Calculated properties

r2SCAN+U gives F6Fe2NiO [C2/c] a cell volume of 457.6 Å³ and a number of formula units Z of 4.
MACE-MPA-0 (machine-learned potential) gives Fe2NaS4 [P2/m] a unit cell volume (7 atoms) of 128.2 Å³.
LAK predicts that CoCuHf2Sn2 [P3m1] has a conventional cell volume of 113.6 Å³, a number of atoms in the cell of 6 and a volume per atom of 18.93 Å³.
r2SCAN+rVV10 gives Al5Sb4P [Pna21] a volume of the unit cell of 1086 Å³, a number of formula units Z of 4 and a volume per atom of 27.15 Å³.
MACE-MPA-0 (machine-learned potential) gives B2 RhTi a conventional cell volume (Z = 1) of 30.06 Å³.
PBEsol gives LiNa2S4Ta [P-42m] a conventional cell volume of 284.9 Å³ and a number of atoms in the cell of 8.
r2SCAN+rVV10 gives H8Ni3P2O12 [P21/c] a unit cell volume (Z = 2) of 405.1 Å³.
rSCAN gives CaCu2S2 [I4/mmm] a unit cell volume of 167.1 Å³ and a number of atoms in the cell of 10.